Calculated properties

MgCoIn2 [No. 44] was studied in r²SCAN with spin–orbit coupling, where its Co orbital magnetic moment (spin quantization axis along a) equals 0.077 μ_B. Within r²SCAN with spin–orbit coupling, LaCrFeC2 [No. 119] is found to have an orbital moment per Fe atom (M ∥ c) of 0.034 μ_B, a Cr orbital magnetic moment (spin quantization axis along a) of -0.008 μ_B and a Fe orbital magnetic moment (spin quantization axis along a) of 0.043 μ_B. VNi9Cu2 [No. 123] was studied in r²SCAN with spin–orbit coupling, where its orbital moment per V atom (M ∥ c) equals -0.004 μ_B, its orbital moment per Cu atom (M ∥ c) equals 0.004 μ_B, its V orbital magnetic moment (spin quantization axis along a) equals -0.003 μ_B and its Cu orbital magnetic moment (spin quantization axis along a) equals 0.004 μ_B. Within r²SCAN with spin–orbit coupling, YCoP [No. 187] is found to have a Co orbital magnetic moment (spin quantization axis along a) of 0.054 μ_B. Within r²SCAN with spin–orbit coupling, Ag5PdF8 [No. 82] is found to have an orbital moment per Pd atom (M ∥ c) of 0.005 μ_B and a Pd orbital magnetic moment (spin quantization axis along a) of 0.055 μ_B. Within r²SCAN with spin–orbit coupling, VCo2Ni [No. 123] is found to have an orbital moment per V atom (M ∥ c) of -0.009 μ_B, an orbital moment per Co atom (M ∥ c) of 0.040 μ_B, an orbital moment per Ni atom (M ∥ c) of 0.003 μ_B, a V orbital magnetic moment (spin quantization axis along a) of -0.015 μ_B, a Co orbital magnetic moment (spin quantization axis along a) of 0.043 μ_B and a Ni orbital magnetic moment (spin quantization axis along a) of 0.001 μ_B. ZrMnSi [Pnma] was studied in r²SCAN with spin–orbit coupling, where its Zr orbital magnetic moment (spin quantization axis along a) equals -0.004 μ_B. Within r²SCAN with spin–orbit coupling, FeRhIrZn [No. 216] is found to have a Fe orbital magnetic moment (spin quantization axis along a) of 0.075 μ_B, a Rh orbital magnetic moment (spin quantization axis along a) of 0.020 μ_B and an Ir orbital magnetic moment (spin quantization axis along a) of 0.032 μ_B. CaVMnP2 [No. 119] was studied in r²SCAN with spin–orbit coupling, where its orbital moment per V atom (M ∥ c) equals -0.024 μ_B and its V orbital magnetic moment (spin quantization axis along a) equals -0.024 μ_B. Within r²SCAN with spin–orbit coupling, Ra2CrNbO6 [No. 225] is found to have an orbital moment per Cr atom (M ∥ c) of -0.028 μ_B and a Cr orbital magnetic moment (spin quantization axis along a) of -0.028 μ_B. Fe2NiRh [No. 65] was studied in r²SCAN with spin–orbit coupling, where its Ni orbital magnetic moment (spin quantization axis along a) equals 0.050 μ_B and its orbital moment per Ni atom (M ∥ c) equals 0.045 μ_B. NaAg2GeF8 [No. 10] was studied in r²SCAN with spin–orbit coupling, where its orbital moment μL of Ag for b-axis magnetisation equals 0.034 μ_B and its orbital moment μL of Ag with magnetisation parallel to [102] equals 0.041 μ_B.